| formula | symmetry | method | mean distance from the Ni site to its 10 nearest neighbours [Å] |
|---|---|---|---|
| Zr2CoNiSi2 (zirconium cobalt nickel silicide) | C2/m | r²SCAN | 2.636 |